MgThSi2 (I41/amd) was studied in DFT-r2SCAN, where its magnitude of the Mg quadrupole coupling constant equals 1.34 MHz and its maximum magnesium nuclear quadrupole resonance (NQR) frequency equals 0.397 MHz. Within r²SCAN+U, V4CoCuO12 (P1) is found to have a magnitude of the Co quadrupole coupling constant of 80.3 MHz and a maximum cobalt nuclear quadrupole resonance (NQR) frequency of 16.0 MHz. Co6MoTa (P-6m2) was studied in DFT-r2SCAN, where its magnitude of the Mo quadrupole coupling constant equals 2.00 MHz and its maximum molybdenum nuclear quadrupole resonance (NQR) frequency equals 0.560 MHz. Within DFT-r2SCAN, CrMo4Ti (C2/m) is found to have a magnitude of the Cr quadrupole coupling constant of 0.713 MHz and a maximum chromium nuclear quadrupole resonance (NQR) frequency of 0.369 MHz. Within DFT-r2SCAN, OsTbB2 (Pnma) is found to have a magnitude of the B quadrupole coupling constant of 0.324 MHz and a maximum boron nuclear quadrupole resonance (NQR) frequency of 0.182 MHz. Au7In2Ge2 (C2/m) was studied in DFT-r2SCAN, where its magnitude of the Ge quadrupole coupling constant equals 38.4 MHz and its maximum germanium nuclear quadrupole resonance (NQR) frequency equals 6.37 MHz. Within r²SCAN+rVV10, CsGaSnTe3 (Cmcm) is found to have a magnitude of the Ga quadrupole coupling constant of 21.8 MHz, a maximum gallium nuclear quadrupole resonance (NQR) frequency of 11.2 MHz, an electric field gradient Vzz at Sn of -1.50 ×10²¹ V/m² and an asymmetry parameter η of the Sn EFG tensor of 0.68. Within DFT-r2SCAN, Pt2BaGe2 (Cmcm) is found to have a magnitude of the Ge quadrupole coupling constant of 44.0 MHz and a maximum germanium nuclear quadrupole resonance (NQR) frequency of 7.33 MHz. Within DFT-r2SCAN, Y2FeCuC (P4/mmm) is found to have a magnitude of the Cu quadrupole coupling constant of 0.847 MHz, a maximum copper nuclear quadrupole resonance (NQR) frequency of 0.424 MHz, an electric field gradient Vzz at C of -2.19 ×10²¹ V/m² and an asymmetry parameter η of the C EFG tensor of 0.00. Mn2NiN2 (I4/mmm) was studied in DFT-r2SCAN, where its magnitude of the Mn quadrupole coupling constant equals 14.6 MHz, its maximum manganese nuclear quadrupole resonance (NQR) frequency equals 4.35 MHz, its electric field gradient Vzz at N equals 0.25 ×10²¹ V/m², its asymmetry parameter η of the N EFG tensor equals 0.00, its magnitude of the N quadrupole coupling constant equals 0.122 MHz and its maximum nitrogen nuclear quadrupole resonance (NQR) frequency equals 0.091 MHz. Within r²SCAN+rVV10, DySmNBrCl2 (C2/m) is found to have a magnitude of the Br quadrupole coupling constant of 24.6 MHz and a maximum bromine nuclear quadrupole resonance (NQR) frequency of 14.0 MHz. Within r²SCAN+U, Mn2MgF6 (P42/mnm) is found to have a magnitude of the Mn quadrupole coupling constant of 20.8 MHz and a maximum manganese nuclear quadrupole resonance (NQR) frequency of 6.23 MHz. Within r²SCAN+U, VCa2F8 (C2/m) is found to have a magnitude of the V quadrupole coupling constant of 5.87 MHz and a maximum vanadium nuclear quadrupole resonance (NQR) frequency of 1.25 MHz. Gd3Mg3HgGa2 (P-62m) was studied in DFT-r2SCAN, where its magnitude of the Mg quadrupole coupling constant equals 0.210 MHz, its maximum magnesium nuclear quadrupole resonance (NQR) frequency equals 0.063 MHz, its electric field gradient Vzz at Ga equals -3.91 ×10²¹ V/m², its asymmetry parameter η of the Ga EFG tensor equals 0.08, its magnitude of the Ga quadrupole coupling constant equals 16.2 MHz and its maximum gallium nuclear quadrupole resonance (NQR) frequency equals 8.08 MHz. OsLuSr2O6 (P21/c) was studied in DFT-r2SCAN, where its magnitude of the Lu quadrupole coupling constant equals 153 MHz and its maximum lutetium nuclear quadrupole resonance (NQR) frequency equals 31.9 MHz. AgBaLiGeS4 (I-4) was studied in DFT-r2SCAN, where its magnitude of the Ge quadrupole coupling constant equals 2.04 MHz, its maximum germanium nuclear quadrupole resonance (NQR) frequency equals 0.341 MHz, its electric field gradient Vzz at S equals 13.3 ×10²¹ V/m², its asymmetry parameter η of the S EFG tensor equals 0.36, its magnitude of the S quadrupole coupling constant equals 22.2 MHz and its maximum sulfur nuclear quadrupole resonance (NQR) frequency equals 11.4 MHz. PaLiAsO (P4/nmm) was studied in DFT-r2SCAN, where its magnitude of the As quadrupole coupling constant equals 9.03 MHz, its maximum arsenic nuclear quadrupole resonance (NQR) frequency equals 4.52 MHz, its electric field gradient Vzz at O equals 0.42 ×10²¹ V/m², its asymmetry parameter η of the O EFG tensor equals 0.00, its magnitude of the O quadrupole coupling constant equals 0.263 MHz and its maximum oxygen nuclear quadrupole resonance (NQR) frequency equals 0.079 MHz. Within DFT-r2SCAN, YZr2NiCu2Al3 (Amm2) is found to have a magnitude of the Cu quadrupole coupling constant of 11.2 MHz and a maximum copper nuclear quadrupole resonance (NQR) frequency of 5.96 MHz. TaCaB4 (P6/mmm) was studied in DFT-r2SCAN, where its magnitude of the Ta quadrupole coupling constant equals 367 MHz, its maximum tantalum nuclear quadrupole resonance (NQR) frequency equals 78.7 MHz, its electric field gradient Vzz at B equals 0.39 ×10²¹ V/m², its asymmetry parameter η of the B EFG tensor equals 0.00, its magnitude of the B quadrupole coupling constant equals 0.385 MHz and its maximum boron nuclear quadrupole resonance (NQR) frequency equals 0.193 MHz. BiEuBa2O6 (P-1) was studied in DFT-r2SCAN, where its magnitude of the Bi quadrupole coupling constant equals 7.22 MHz and its maximum bismuth nuclear quadrupole resonance (NQR) frequency equals 1.19 MHz. ScNbFe2 (P4/mmm) was studied in DFT-r2SCAN, where its magnitude of the Nb quadrupole coupling constant equals 34.7 MHz, its maximum niobium nuclear quadrupole resonance (NQR) frequency equals 5.79 MHz, its electric field gradient Vzz at Fe equals -0.80 ×10²¹ V/m² and its asymmetry parameter η of the Fe EFG tensor equals 0.00. C10H10FNO3S (P-1) was studied in r²SCAN+rVV10, where its magnitude of the S quadrupole coupling constant equals 34.1 MHz, its maximum sulfur nuclear quadrupole resonance (NQR) frequency equals 17.4 MHz, its electric field gradient Vzz at F equals 27.5 ×10²¹ V/m² and its asymmetry parameter η of the F EFG tensor equals 0.13. Within r²SCAN+rVV10, PdTaTe5 (Cmcm) is found to have a magnitude of the Ta quadrupole coupling constant of 602 MHz and a maximum tantalum nuclear quadrupole resonance (NQR) frequency of 126 MHz. MgTi2Rh3 (P4/mmm) was studied in DFT-r2SCAN, where its magnitude of the Ti quadrupole coupling constant equals 6.74 MHz and its maximum titanium nuclear quadrupole resonance (NQR) frequency equals 1.44 MHz. Within r²SCAN+rVV10, CrGeTe4 (Imma) is found to have a magnitude of the Ge quadrupole coupling constant of 9.22 MHz and a maximum germanium nuclear quadrupole resonance (NQR) frequency of 1.46 MHz. Within r²SCAN+U, Cr2GaInO6 (R3) is found to have a magnitude of the Ga quadrupole coupling constant of 12.4 MHz and a maximum gallium nuclear quadrupole resonance (NQR) frequency of 6.18 MHz. BaCo2(AsO4)2 (P-1) was studied in r²SCAN+U, where its magnitude of the Co quadrupole coupling constant equals 54.3 MHz, its maximum cobalt nuclear quadrupole resonance (NQR) frequency equals 11.5 MHz, its electric field gradient Vzz at As equals 4.18 ×10²¹ V/m², its asymmetry parameter η of the As EFG tensor equals 0.04, its magnitude of the As quadrupole coupling constant equals 31.4 MHz and its maximum arsenic nuclear quadrupole resonance (NQR) frequency equals 15.7 MHz. Within r²SCAN+U, CeLiCsCl5 (C2/c) is found to have a magnitude of the Li quadrupole coupling constant of 0.021 MHz and a maximum lithium nuclear quadrupole resonance (NQR) frequency of 0.012 MHz. Within r²SCAN+rVV10, TcAg3I2Cl6 (C2/m) is found to have a magnitude of the I quadrupole coupling constant of 628 MHz and a maximum iodine nuclear quadrupole resonance (NQR) frequency of 178 MHz. Within DFT-r2SCAN, RbBiNb2O7 (Pmc21) is found to have a magnitude of the Bi quadrupole coupling constant of 386 MHz, a maximum bismuth nuclear quadrupole resonance (NQR) frequency of 60.6 MHz, an electric field gradient Vzz at Nb of 4.40 ×10²¹ V/m², an asymmetry parameter η of the Nb EFG tensor of 0.30, a magnitude of the Nb quadrupole coupling constant of 34.0 MHz and a maximum niobium nuclear quadrupole resonance (NQR) frequency of 5.63 MHz. Bi2GaLa (P4/mmm) was studied in r²SCAN+rVV10, where its magnitude of the Ga quadrupole coupling constant equals 23.2 MHz, its maximum gallium nuclear quadrupole resonance (NQR) frequency equals 11.6 MHz, its electric field gradient Vzz at Bi equals 61.5 ×10²¹ V/m², its asymmetry parameter η of the Bi EFG tensor equals 0.38, its magnitude of the Bi quadrupole coupling constant equals 627 MHz and its maximum bismuth nuclear quadrupole resonance (NQR) frequency equals 103 MHz. Cu3Ni2La (P6/mmm) was studied in DFT-r2SCAN, where its magnitude of the Ni quadrupole coupling constant equals 9.59 MHz, its maximum nickel nuclear quadrupole resonance (NQR) frequency equals 4.80 MHz, its electric field gradient Vzz at Cu equals 5.28 ×10²¹ V/m², its asymmetry parameter η of the Cu EFG tensor equals 0.63, its magnitude of the Cu quadrupole coupling constant equals 28.1 MHz and its maximum copper nuclear quadrupole resonance (NQR) frequency equals 14.9 MHz.